Within r2SCAN meta-GGA, Y2CuGe (Amm2) is found to have a maximum ρλ over the transport axes of 50.3 ×10⁻¹⁶ Ω m².
ordered BaPd2In0.5Ga1.5 (P-4m2) was studied in r2SCAN meta-GGA, where its maximum ρλ over the transport axes equals 31.1 ×10⁻¹⁶ Ω m².
Within r2SCAN meta-GGA, Y5Sc (Cm) is found to have a maximum ρλ over the transport axes of 29.7 ×10⁻¹⁶ Ω m² and a spin polarization of the current of 15 %.
Within r2SCAN meta-GGA, CaZrIr (P4/nmm) is found to have a maximum ρλ over the transport axes of 38.5 ×10⁻¹⁶ Ω m².
La3Ga2Al3 (Cmcm) was studied in r2SCAN meta-GGA, where its maximum ρλ over the transport axes equals 49.8 ×10⁻¹⁶ Ω m².
Within r2SCAN meta-GGA, La2PdSn6 (Amm2) is found to have a maximum ρλ over the transport axes of 92.0 ×10⁻¹⁶ Ω m².
ordered In0.8Ga0.2Sn (Cmmm) was studied in r2SCAN meta-GGA, where its maximum ρλ over the transport axes equals 10.8 ×10⁻¹⁶ Ω m².
AgZn7Al4 (P-3m1) was studied in r2SCAN meta-GGA, where its maximum ρλ over the transport axes equals 14.5 ×10⁻¹⁶ Ω m².
Mg6Ag5Sn (Immm) was studied in r2SCAN meta-GGA, where its maximum ρλ over the transport axes equals 15.7 ×10⁻¹⁶ Ω m².
Within r2SCAN meta-GGA, Hf8C4N (R-3m) is found to have a maximum ρλ over the transport axes of 32.7 ×10⁻¹⁶ Ω m².
Within r2SCAN meta-GGA, Hf3Zr3MnTe2 (P-62m) is found to have a maximum ρλ over the transport axes of 68.4 ×10⁻¹⁶ Ω m² and a spin polarization of the current of 36 %.
La8CoPdPt2 (P2/m) was studied in r2SCAN meta-GGA, where its maximum ρλ over the transport axes equals 46.7 ×10⁻¹⁶ Ω m² and its spin polarization of the current equals -13 %.
LaMgNiZn2 (Imm2) was studied in r2SCAN meta-GGA, where its maximum ρλ over the transport axes equals 12.4 ×10⁻¹⁶ Ω m².
Within r2SCAN meta-GGA, Zr4C3 (C2/m) is found to have a maximum ρλ over the transport axes of 56.2 ×10⁻¹⁶ Ω m².
Within r2SCAN meta-GGA, BaAu4Al8Si (P4mm) is found to have a maximum ρλ over the transport axes of 84.0 ×10⁻¹⁶ Ω m².
ScRh2Sn (P4/mmm) was studied in r2SCAN meta-GGA, where its maximum ρλ over the transport axes equals 25.7 ×10⁻¹⁶ Ω m².